At the LAK level, NbVW₂ (P4/mmm, No. 123) shows a volume of the conventional unit cell (Z = 1) of 64.98 Å³.